DFT results

r2SCAN run on CrCuSr2O3S (P4/nmm) finished: magnetic moment = 0.00 μB per formula unit
r2SCAN run on Ni2LaCaO6 (Fm-3m) (remark: another spin order may be lower) finished: magnetic moment = 0.93 μB per formula unit
r2SCAN run on AgZr2Mg (P4mm) finished: magnetic moment = 0.00 μB per formula unit
TASK run on Cr3Al4 (I4/mmm) (remark: other calculations of this phase find no net moment) finished: magnetic moment = 2.13 μB per formula unit
SOGGA run on Ni5Co (P2/m) (remark: another spin order may be lower) finished: magnetic moment = 4.92 μB per formula unit
r2SCAN run on Bi31CrO32Se16 (Cmm2) (remark: the magnetic order is undecided) finished: magnetic moment = 3.00 μB per formula unit
PBEsol run on CuCaSb (P4/nmm) finished: magnetic moment = 0.00 μB per formula unit
r2SCAN run on AgNaTe (Pnma) finished: magnetic moment = 0.00 μB per formula unit
r2SCAN+U run on MoFeO3 (C2/m) finished: magnetic moment = 2.0 μB per formula unit
r2SCAN+rVV10 run on Co3AsP (P1) finished: magnetic moment = 0.00 μB per formula unit
PBEsol run on Al2Ag6Re (I4/mmm) finished: magnetic moment = 0.00 μB per formula unit
r2SCAN run on Na2Cu5S5 (R3m) finished: magnetic moment = 0.00 μB per formula unit
r2SCAN run on CuNiEu2As2 (P-6m2) (remark: another spin order may be lower) finished: magnetic moment = 13.53 μB per formula unit
r2SCAN+U run on Rb2Mn2O9Se2 (R3m) finished: magnetic moment = 0.00 μB per formula unit
PBE+U run on Ca2NiF6 (Cmce) (remark: another spin order may be lower) finished: magnetic moment = 2.00 μB per formula unit
r2SCAN run on ScRe4Ge2 (P42/mnm) finished: magnetic moment = 0.00 μB per formula unit
r2SCAN run on CrMnSn4 (P4/nbm) finished: magnetic moment = 0.00 μB per formula unit
r2SCAN run on Ti4TaZn3 (P4/mmm) finished: magnetic moment = 0.00 μB per formula unit
r2SCAN run on Fr3S2O8 (C2/m) finished: magnetic moment = 1.00 μB per formula unit
r2SCAN run on Nb8C (P4/mmm) finished: magnetic moment = 0.00 μB per formula unit
r2SCAN run on VMnFe2 (F-43m) finished: magnetic moment = 5.4 μB per formula unit
r2SCAN run on TaTiN2 (R-3m) finished: magnetic moment = 0.00 μB per formula unit
r2SCAN run on K3LiIrO4 (C2/c) finished: magnetic moment = 0.00 μB per formula unit
HSEsol run on MgKP (P213) finished: magnetic moment = 0.00 μB per formula unit
r2SCAN+U run on Mo2O11P2 (Cm) finished: magnetic moment = 0.00 μB per formula unit
r2SCAN+U run on LiSr7Cu16O24 (Pmm2) finished: magnetic moment = 0.30 μB per formula unit
PBE run on In3TiO6 (R3) finished: magnetic moment = 0.41 μB per formula unit
r2SCAN+rVV10 run on In2SiSe5 (P-3m1) finished: magnetic moment = 0.00 μB per formula unit
HSE06 run on TiCrBr5 (Immm) (remark: another spin order may be lower) finished: magnetic moment = 5.00 μB per formula unit
HSE06 run on Ir2Ni (P-3m1) (remark: other calculations of this phase find no net moment) finished: magnetic moment = 1.04 μB per formula unit
BEEF-vdW run on Cr2Zr2SiO12 (Pbcn) finished: magnetic moment = 0.00 μB per formula unit
r2SCAN run on Si2B11O10S7 (P-3) finished: magnetic moment = 0.00 μB per formula unit